{"formula": "hexagonal lanthanum oxysulfide", "case": "under biaxial strain of +4.5% in the (0001) plane, other dimensions fixed", "xc": "B3PW91", "calculated lowest direct bandgap [eV]": 4.818}
{"formula": "ZnAlAsS", "sg": "R3m", "case": "-3.6% biaxial strain in the (0001) plane, other dimensions held", "xc": "DFT-HSE06", "calculated lowest direct bandgap [eV]": 2.386}